{"compound": "Sc5Ge2Bi2", "space_group": "Cmce", "method": "r2SCAN", "g(EF) [per eV per atom]": 0.67}